Calculated properties

Formula  Space group  System  Method  Remark  Result
Cu2NiTeO6  I212121  -  r2SCAN+U  -  calculated Kane energy EP of the lowest direct interband transition 0.00 eV; calculated absorption onset offset E_onset − Eg 0.05 eV; 589 nm birefringence 0.153; index of refraction n for 589 nm light 2.45
KTmZrSe4  P2/c, No. 13  gap: HSE06, wavelength: 589, thickness: 500  r2SCAN+rVV10  4f levels left out  calculated Kane energy EP of the lowest direct interband transition 0.00 eV
NaErTi2O6  Pmn2_1, No. 31  gap: HSE06, wavelength: 589, thickness: 500  r²SCAN  4f levels left out  calculated Kane energy EP of the lowest direct interband transition 0.45 eV